{"compound": "Y8Ge3Te4Se", "space_group": "R-3m, No. 166", "method": "r²SCAN+rVV10", "volume of the unit cell (hexagonal axes) [Å³]": 1300, "number of formula units Z": 3}
{"compound": "Rh3In2Sb", "space_group": "Cmcm", "method": "r2SCAN meta-GGA", "volume of the conventional unit cell (24 atoms) [Å³]": 459.4}